{"formula": "Ta2Pt2AlIn", "sg": "P-4m2", "xc": "DFT-LDA", "remark": "without LO-TO splitting", "highest zone-center phonon frequency [cm-1]": 299}
{"formula": "NbNi₅Mo₆", "sg": "Immm, #71", "xc": "PET-OMat-S (machine-learned potential)", "remark": "without LO-TO splitting", "highest zone-center phonon frequency [cm-1]": 262}
{"formula": "Sr₆PN₂F₃", "sg": "C2/m, #12", "xc": "r²SCAN", "remark": "has imaginary modes; without LO-TO splitting", "highest zone-center phonon frequency [cm-1]": 381}
{"formula": "W4Nb3", "sg": "I4/mmm", "xc": "GGA-PBEsol", "remark": "without LO-TO splitting", "highest zone-center phonon frequency [cm-1]": 264}